Simulation summary

Cs2SnClI5 [I4mm] was studied in DFT-PBEsol, where its conventional cell volume equals 750.8 Å³ and its number of formula units Z equals 2.
Within DFT-PBEsol, Mo2NbHfN4 [P-3m1] is found to have a conventional cell volume of 165.4 Å³, a number of atoms in the cell of 16 and a volume per atom of 10.34 Å³.
Within rev-vdW-DF2, Sn3TiS8 [Pm] is found to have a conventional cell volume of 266.3 Å³ and a number of atoms in the cell of 12.
Within DFT (r2SCAN), Pt5Cu7 [P2] is found to have a conventional cell volume of 159.1 Å³ and a number of formula units Z of 1.
PtPdGe2 [Pmc2_1] was studied in DFT (LDA), where its conventional cell volume equals 126.9 Å³, its number of formula units Z equals 2 and its volume per atom equals 15.86 Å³.
In5Rh2Ba [Immm] was studied in DFT (r2SCAN), where its conventional cell volume equals 386.7 Å³ and its number of atoms in the cell equals 16.
Within DFT (r2SCAN), Au3PtSr2 [Pmm2] is found to have a conventional cell volume (6 atoms) of 150.4 Å³ and a volume per atom of 25.06 Å³.
Within DFT (r2SCAN), Au12Ag6Sb [R-3] is found to have a conventional cell volume (hexagonal axes) of 1052 Å³ and a number of atoms in the cell of 57.
zinc-blende GaP [F-43m] was studied in WC, where its conventional cell volume (8 atoms) equals 164.7 Å³.
NiPdCa2As4 [Pm] was studied in MACE-MPA-0 (machine-learned potential), where its conventional cell volume (8 atoms) equals 160.6 Å³.
Within PET-OMAD-S (machine-learned potential), CuBa2P2 [Cmc2_1] is found to have a conventional cell volume (20 atoms) of 565.5 Å³.
Within r2SCAN+rVV10, TiMo2Te6 [Cm] is found to have a conventional cell volume (18 atoms) of 468.7 Å³.
Within DFT (r2SCAN), CuHfSi2 [P4/nmm] is found to have a conventional cell volume (Z = 2) of 120.4 Å³ and a volume per atom of 15.05 Å³.
rock-salt manganese(II) oxide [Fm-3m] was studied in r2SCAN+U, where its conventional cell volume equals 87.68 Å³ and its number of formula units Z equals 4.
Sr2InO3Cl [P4/nmm] was studied in SCAN+rVV10, where its conventional cell volume (14 atoms) equals 241.7 Å³.
CaAlF5 [P212121] was studied in DFT (r2SCAN), where its conventional cell volume equals 329.3 Å³, its number of formula units Z equals 4 and its volume per atom equals 11.76 Å³.